Compound & Symmetry & Method & Result \\
\hline
RbLiPu2Br8 & No. 10 & r²SCAN+rVV10 & energy separation to the next valence band of the same spin 0.00 eV; E_VBM − E_VBM(opposite spin) 1.38 eV \\
CoPuBr6 & C2/m & r²SCAN+U+rVV10 & energy separation to the next valence band of the same spin 0.00 eV \\
CsMnCl3 (cesium manganese chloride) & No. 166 & r²SCAN+U+rVV10 & energy separation to the next valence band of the same spin 0.00 eV \\
LiNpO2(AsO4) & No. 2 & r2SCAN meta-GGA & energy separation to the next valence band of the same spin 0.05 eV; E_VBM − E_VBM(opposite spin) 0.86 eV \\
C9H13Cl2CoNS2 & P-1 & r²SCAN+rVV10 & energy separation to the next valence band of the same spin 0.06 eV \\
MnGa2I8 & No. 12 & r²SCAN+U+rVV10 & energy separation to the next valence band of the same spin 0.00 eV \\
SrAcCrO4 & No. 107 & r²SCAN+U & energy separation to the next valence band of the same spin 0.25 eV \\
Li3Ce3USe8 & No. 166 & r²SCAN+rVV10 & energy separation to the next valence band of the same spin 0.00 eV; E_VBM − E_VBM(opposite spin) 1.37 eV \\
Sr3YbIrO6 & No. 167 & r2SCAN meta-GGA & energy separation to the next valence band of the same spin 0.00 eV \\
Fe2O(PO4) & No. 15 & r²SCAN+U & energy separation to the next valence band of the same spin 1.26 eV \\
Pd(BF4)F & No. 85 & r2SCAN meta-GGA & energy separation to the next valence band of the same spin 0.00 eV \\
PuOsH5 & Cmcm & r2SCAN meta-GGA & energy separation to the next valence band of the same spin 0.00 eV \\
Mn2(CO3)3 (manganese(III) carbonate) & No. 2 & r²SCAN+U & energy separation to the next valence band of the same spin 0.04 eV \\
CaLaTiO4 & No. 39 & r²SCAN+U & energy separation to the next valence band of the same spin 0.00 eV \\
CdNiGe2O6 & C2/c & r²SCAN+U & energy separation to the next valence band of the same spin 0.00 eV \\
Sr2CrNbO6 & Fm-3m & r²SCAN+U & energy separation to the next valence band of the same spin 0.31 eV \\
RbCmO2 & R-3m & r2SCAN meta-GGA & energy separation to the next valence band of the same spin 0.00 eV \\
CaMn(SeO4)2 & I-4m2 & r²SCAN+U & energy separation to the next valence band of the same spin 0.00 eV \\
K3Mg2PdF9 & No. 164 & r2SCAN meta-GGA & energy separation to the next valence band of the same spin 0.02 eV \\
SrLaNiRuO6 & No. 7 & r²SCAN+U & energy separation to the next valence band of the same spin 0.00 eV \\
Ba3CoMn2O9 & C2/m & r²SCAN+U & energy separation to the next valence band of the same spin 0.05 eV \\
PuGeF7 & P21 & r2SCAN meta-GGA & energy separation to the next valence band of the same spin 0.00 eV \\
SrRu(BO3)2 & No. 148 & r2SCAN meta-GGA & energy separation to the next valence band of the same spin 0.56 eV \\
Ag2NiF4 & Pbam & r²SCAN+U & energy separation to the next valence band of the same spin 0.02 eV \\
Cs2Ni(NO3)4 & P-1 & r²SCAN+U & energy separation to the next valence band of the same spin 0.00 eV; E_VBM − E_VBM(opposite spin) 0.27 eV \\
SrCoO3 (strontium cobaltite) & No. 20 & r²SCAN+U & energy separation to the next valence band of the same spin 0.01 eV \\
ZnCoTeO6 & No. 163 & r²SCAN+U & energy separation to the next valence band of the same spin 0.00 eV \\
Cs2VF6 & Cmcm & r²SCAN+U & energy separation to the next valence band of the same spin 0.00 eV; E_VBM − E_VBM(opposite spin) 2.54 eV \\